## Al2EuGa2 (I4/mmm)
DFT-PBEsol results
bulk resistivity at room temperature: 20 μΩ cm

## O3RuSr (Cm)
r2SCAN shifted to the HSE06 gap results
RI (long-wavelength limit): 3.40
ε_inf: 11.5
optical birefringence (λ → ∞): 1.174
birefringence Δn at 589 nm: 3.804
lowest photon energy with direct absorption coefficient α_dir ≥ 1 μm⁻¹: 1.28 eV

## CaFe2O6Y (Pmn2_1)
r2SCAN+U results
E_hull: 5 meV/atom
theoretical density: 5.05 g cm⁻³

## Ta2O5 (Cmmm), +1.6% biaxial strain in the (010) plane
DFT-r2SCAN results
average electronic part of the relative permittivity: 4.981
long-wavelength index of refraction (isotropic average): 2.232
measured: unstrained Ta2O5 (phase not stated): electronic permittivity = 4.84 (from refractive index squared), refractive index = 2.24 (single crystal, at 514.5 nm)

## BiCl6Cs2Na (Fm-3m)
r2SCAN+rVV10 results
E_hull: 0.0 meV/atom
cohesive energy per atom: 3.25 eV atom⁻¹
theoretical density: 3.78 g cm⁻³
DFT+SOC formation energy: -1.894 eV atom⁻¹

## Y2CoGe (Amm2)
r2SCAN + SOC results
μ₀M_spin: 0.12 T

## Li4MnPtO6 (C2)
r2SCAN+U results
Vzz(Mn): -0.56 ×10²¹ V/m²
ηQ(Mn): 0.96
Mn quadrupolar coupling magnitude: 4.43 MHz
max. NQR freq. (Mn): 1.18 MHz

## CsNaO4Os (I-4)
DFT-PBEsol results
lowest zone-centre optic mode frequency (negative when imaginary): 69.68 cm⁻¹

## PtSbSi (Pbca), O_Sb
r2SCAN with HSE06 band edges results
transition level ε(0/-) measured from the VBM: 0.07 eV
transition level ε(0/-) measured down from the CBM: 0.31 eV

## hexagonal close-packed Pt
rSCAN results
density of states within about 0.2 eV of the Fermi energy: 1.698 states/eV per atom
average vF: 4.150 10⁵ m/s

## Br2CdO2Pb2 (C2/m), at T = 600 K
r2SCAN+rVV10 results
phononic part of the thermal conductivity: 1.1 W/(m·K)
lattice thermal conductivity κl in the absence of isotopic disorder: 1.1 W/(m·K)
κph with boundary scattering for 100 nm grains: 0.90 W/(m·K)
lattice contribution to the thermal diffusivity: 0.60 mm²/s
constant-volume volumetric heat capacity ρc_v: 1.77 MJ/(m³ K)
anharmonic phonon linewidth as a percentage of phonon frequency (weighted by heat capacity): 7.5

## SrRhAl3 (P4/nmm)
DFT-r2SCAN results
electronic DOS at the Fermi energy: 0.43 per eV per atom

## Br6K3Sb (Fm-3m)
PET-OMat-S (machine-learned potential) results
mean atomic volume: 42 Å3/atom

## Mo5Nb6Ti (Cmmm)
DFT-r2SCAN results
E_form: -0.1 eV atom⁻¹

## BaRh2Sb2 (P4/nmm)
r2SCAN+rVV10 results
remark: the magnetic order is undecided
maximum local magnetic moment: 0.36 μB
μ0M: 0.04 T
unsigned degree of spin polarisation at EF: 0.00 %
energy change from FM to the most stable non-FM ordering: 1 meV per magnetic atom

## F11SrTe2 (Ibam)
DFT-r2SCAN results
closest Te–F contact distance: 1.87 Å
closest Sr–F contact distance: 2.49 Å

## Ag2Br8Pa (C2/m)
r2SCAN+rVV10 results
mean atomic volume: 33 Å3/atom

## ordered RuSb1.5P0.5 (Pm)
DFT-r2SCAN results
bulk modulus under hydrostatic loading: 134 GPa

## rock-salt MgS (Fm-3m), vanadium atom occupying a magnesium lattice site
r2SCAN with HSE06 band edges results
transition level ε(2+/+) measured from the VBM: 0.41 eV
transition level ε(2+/+) measured down from the CBM: 3.39 eV
transition level ε(+/0) measured from the VBM: 1.45 eV
transition level ε(+/0) measured down from the CBM: 2.35 eV

## Cl6Cs2InLi (Fm-3m), at 1 GPa
DFT-HSE06 results
theoretical lowest direct band-gap energy E_dir: 4.399 eV

## GaRh3Zn2 (Cmmm)
DFT-r2SCAN results
mean ε2 over 800–2500 nm (interband only, no Drude term): 13

## Cu4In (Imma)
DFT-r2SCAN results
3d-projected electron count per Cu site in the occupied bands: 9.8
DOS-weighted average of E − EF over occupied Cu 3d states: -3.13 eV
5s-projected electron count per In site in the occupied bands: 1.3
DOS-weighted average of E − EF over occupied In 5s states: -6.38 eV
5p-projected electron count per In site in the occupied bands: 2.8
DOS-weighted average of E − EF over occupied In 5p states: -3.74 eV

## BrCs4FO (P2_1/m)
r2SCAN+rVV10 results
E_hull: 78 meV/atom
cohesive energy per atom: 3.07 eV atom⁻¹
theoretical density: 4.39 g cm⁻³

## BeNiPdO4 (Imma)
r2SCAN+U results
E_form: -1.4 eV atom⁻¹